- Ba6CdAu (I4/mmm): r²SCAN+rVV10 cell volume V 766.7 Å³, number of atoms in the cell 16
- hexagonal CsMgCl3 (P63/mmc): DFT-PBE cell volume V 300.6 Å³, number of formula units Z 2
- HfTiSi (Pnma): DFT-r2SCAN cell volume V 206.4 Å³, number of formula units Z 4
- Zn₄SiN₄ (P2₁/m): DFT-r2SCAN cell volume V 414.0 Å³, number of formula units Z 4, volume per atom 11.50 Å³
- PdPt₂NiGe₂ (P3m1): DFT-r2SCAN cell volume V 90.46 Å³, number of atoms in the cell 6
- TaW₂Nb₂ (I4/mmm): DFT-r2SCAN cell volume V (Z = 2) 170.2 Å³
- LaIrGeN (P4/nmm): DFT-PBEsol cell volume V (Z = 2) 137.1 Å³, volume per atom 17.14 Å³
- Ag₃NbSe₄ (P4̄3m): DFT-PBE cell volume V (Z = 1) 244.4 Å³
- α-quartz GeO₂: revTPSS cell volume V (9 atoms) 127.0 Å³, volume per atom 14.11 Å³
- Pb₂ZrSnO₆ (P4/mmm): revPBE cell volume V 148.1 Å³, number of formula units Z 1, volume per atom 14.81 Å³
- Sn₃Te₄ (R3̄m): DFT-r2SCAN cell volume V (hexagonal axes, Z = 3) 690.3 Å³, volume per atom 32.87 Å³
- rhombohedral GeSe: DFT-PBEsol cell volume V (hexagonal axes, 6 atoms) 131.4 Å³, volume per atom 21.89 Å³
- WReS₃Se (P3m1): PBE+D3(BJ) cell volume V (Z = 1) 107.6 Å³
- Pt₄Cu₅ (I4/mmm): DFT-r2SCAN cell volume V 241.0 Å³, number of atoms in the cell 18
- CaBe2P2 (P-3m1): DFT-r2SCAN cell volume V (Z = 1) 80.10 Å³
- LiAs₃ (C2/m): rSCAN cell volume V 159.4 Å³, number of atoms in the cell 8
- ordered Sr₀.₇₅Ca₀.₂₅Se (Cmmm): DFT-HSE06 cell volume V 474.8 Å³, number of atoms in the cell 16
- W₅Si₂ (P4/mbm): DFT-r2SCAN cell volume V (56 atoms) 828.8 Å³
- Cu2Be3S4 (P-43m): DFT-PBE cell volume V 136.5 Å³, number of formula units Z 1
- Li₅NCl₂ (Immm): LAK cell volume V 246.3 Å³, number of formula units Z 2, volume per atom 15.40 Å³
- NbAu₂ (P6/mmm): DFT-PBE cell volume V (3 atoms) 52.62 Å³
- BaCO₃ (C2/m): DFT (LDA) cell volume V (Z = 4) 295.8 Å³
- Nowotny chimney-ladder Mn₁₅Si₂₆: AM05 cell volume V 1896 Å³, number of formula units Z 4
- stannite-type Cu₂HgSiTe₄: DFT-r2SCAN cell volume V 448.0 Å³, number of atoms in the cell 16